First-principles data

At the r2SCAN level, Zr₄IrCu (P4/mmm) shows a conventional cell volume of 116.8 Å³ and a number of formula units Z of 1.